{"formula": "melt-quenched amorphous 68.1In2O3·31.9MgO", "xc": "r²SCAN+rVV10", "remark": "a learned potential made the glass", "harmonic heat capacity at 100 K [J/g·K]": 0.172, "harmonic heat capacity at 150 K [J/g·K]": 0.255, "harmonic heat capacity at 200 K [J/g·K]": 0.318, "harmonic heat capacity at 250 K [J/g·K]": 0.363, "harmonic heat capacity at 300 K [J/g·K]": 0.395, "harmonic heat capacity at 400 K [J/g·K]": 0.434}
{"formula": "amorphous Ta52Y37Si11 oxide", "xc": "r²SCAN+rVV10", "remark": "a learned potential made the glass", "harmonic heat capacity at 500 K [J/g·K]": 0.412, "harmonic heat capacity at 600 K [J/g·K]": 0.427}
{"formula": "melt-quenched amorphous 29.3In2O3·32.9SnO2·13.6Ga2O3·24.3WO3", "xc": "r²SCAN+rVV10", "remark": "a learned potential made the glass", "harmonic heat capacity at 100 K [J/g·K]": 0.161, "harmonic heat capacity at 150 K [J/g·K]": 0.234, "harmonic heat capacity at 200 K [J/g·K]": 0.291, "harmonic heat capacity at 250 K [J/g·K]": 0.333, "harmonic heat capacity at 300 K [J/g·K]": 0.364, "harmonic heat capacity at 400 K [J/g·K]": 0.405}
{"formula": "amorphous As8Se87S5", "xc": "r²SCAN+rVV10", "remark": "a learned potential made the glass", "harmonic heat capacity at 100 K [J/g·K]": 0.234, "harmonic heat capacity at 150 K [J/g·K]": 0.274, "harmonic heat capacity at 200 K [J/g·K]": 0.294, "harmonic heat capacity at 250 K [J/g·K]": 0.305, "harmonic heat capacity at 300 K [J/g·K]": 0.311, "harmonic heat capacity at 400 K [J/g·K]": 0.318}
{"formula": "amorphous Hf30Nb27Ti23La20 oxide", "xc": "r²SCAN+rVV10", "remark": "a learned potential made the glass", "harmonic heat capacity at 100 K [J/g·K]": 0.160, "harmonic heat capacity at 150 K [J/g·K]": 0.240, "harmonic heat capacity at 200 K [J/g·K]": 0.301, "harmonic heat capacity at 250 K [J/g·K]": 0.347, "harmonic heat capacity at 300 K [J/g·K]": 0.381, "harmonic heat capacity at 400 K [J/g·K]": 0.425}
{"formula": "melt-quenched amorphous Si0.68B0.17La0.15O0.566N0.849", "xc": "r²SCAN+rVV10", "remark": "a learned potential made the glass", "harmonic heat capacity at 100 K [J/g·K]": 0.184, "harmonic heat capacity at 150 K [J/g·K]": 0.298, "harmonic heat capacity at 200 K [J/g·K]": 0.400, "harmonic heat capacity at 250 K [J/g·K]": 0.488, "harmonic heat capacity at 300 K [J/g·K]": 0.563, "harmonic heat capacity at 400 K [J/g·K]": 0.675}
{"formula": "amorphous C58H42 at 1.944 g/cm³", "xc": "r²SCAN+rVV10", "remark": "a learned potential made the glass; the glass is under strong stress", "harmonic heat capacity at 500 K [J/g·K]": 1.68, "harmonic heat capacity at 600 K [J/g·K]": 1.93}
{"formula": "melt-quenched amorphous 25In2O3·28.7SnO2·28.7ZnO·17.5WO3", "xc": "r²SCAN+rVV10", "remark": "a learned potential made the glass", "harmonic heat capacity at 100 K [J/g·K]": 0.169, "harmonic heat capacity at 150 K [J/g·K]": 0.242, "harmonic heat capacity at 200 K [J/g·K]": 0.297, "harmonic heat capacity at 250 K [J/g·K]": 0.338, "harmonic heat capacity at 300 K [J/g·K]": 0.368, "harmonic heat capacity at 400 K [J/g·K]": 0.407}
{"formula": "melt-quenched amorphous 49.4TiO2·12.4La2O3·22.5SiO2·15.7HfO2", "xc": "r²SCAN+rVV10", "remark": "a learned potential made the glass", "harmonic heat capacity at 500 K [J/g·K]": 0.556, "harmonic heat capacity at 600 K [J/g·K]": 0.579}
{"formula": "melt-quenched amorphous 44.9Nb2O5·29TiO2·15.9WO3·10.1SiO2", "xc": "r²SCAN+rVV10", "remark": "a learned potential made the glass; the cells have voids", "harmonic heat capacity at 100 K [J/g·K]": 0.199, "harmonic heat capacity at 150 K [J/g·K]": 0.299, "harmonic heat capacity at 200 K [J/g·K]": 0.378, "harmonic heat capacity at 250 K [J/g·K]": 0.438, "harmonic heat capacity at 300 K [J/g·K]": 0.483, "harmonic heat capacity at 400 K [J/g·K]": 0.544}
{"formula": "melt-quenched amorphous 67.5ZrO2·22.5Ta2O5·9.9Al2O3", "xc": "r²SCAN+rVV10", "remark": "a learned potential made the glass", "harmonic heat capacity at 100 K [J/g·K]": 0.153, "harmonic heat capacity at 150 K [J/g·K]": 0.236, "harmonic heat capacity at 200 K [J/g·K]": 0.302, "harmonic heat capacity at 250 K [J/g·K]": 0.353, "harmonic heat capacity at 300 K [J/g·K]": 0.390, "harmonic heat capacity at 400 K [J/g·K]": 0.439}
{"formula": "amorphous As26S74", "xc": "r²SCAN+rVV10", "remark": "a learned potential made the glass", "harmonic heat capacity at 100 K [J/g·K]": 0.315, "harmonic heat capacity at 150 K [J/g·K]": 0.403, "harmonic heat capacity at 200 K [J/g·K]": 0.459, "harmonic heat capacity at 250 K [J/g·K]": 0.493, "harmonic heat capacity at 300 K [J/g·K]": 0.515, "harmonic heat capacity at 400 K [J/g·K]": 0.540}
{"formula": "a-Fe59Co23Al6B12", "xc": "r2SCAN", "remark": "a learned potential made the glass", "harmonic heat capacity at 500 K [J/g·K]": 0.483, "harmonic heat capacity at 600 K [J/g·K]": 0.489}
{"formula": "melt-quenched amorphous 38.3CaO-18.5Al2O3-36.8SiO2-6.5MgO (mol%)", "xc": "r²SCAN+rVV10", "remark": "a learned potential made the glass", "harmonic heat capacity at 500 K [J/g·K]": 0.939, "harmonic heat capacity at 600 K [J/g·K]": 0.985}
{"formula": "melt-quenched amorphous 56HfO2·44ZrO2", "xc": "r²SCAN+rVV10", "remark": "a learned potential made the glass", "harmonic heat capacity at 100 K [J/g·K]": 0.133, "harmonic heat capacity at 150 K [J/g·K]": 0.204, "harmonic heat capacity at 200 K [J/g·K]": 0.259, "harmonic heat capacity at 250 K [J/g·K]": 0.300, "harmonic heat capacity at 300 K [J/g·K]": 0.330, "harmonic heat capacity at 400 K [J/g·K]": 0.368}
{"formula": "melt-quenched amorphous Si91C9 (ρ = 2.411 g/cm³)", "xc": "r²SCAN+rVV10", "remark": "a learned potential made the glass", "harmonic heat capacity at 500 K [J/g·K]": 0.848, "harmonic heat capacity at 600 K [J/g·K]": 0.872}